Computed values

r2SCAN+rVV10 predicts that NaLaCdCl6 (P-31c) has a valence-band separation Ev1 − Ev2 of 0.00 eV.

r2SCAN+rVV10 predicts that Na2Ni(CN)4·3H2O (P-1, no. 2) has a valence-band separation Ev1 − Ev2 of 0.10 eV.

DFT-r2SCAN predicts that BaPdF5 (P-1, no. 2) has a valence-band separation Ev1 − Ev2 of 0.12 eV.

r2SCAN+rVV10 gives C9H6N2O (P-1, no. 2) a valence-band separation Ev1 − Ev2 of 0.00 eV.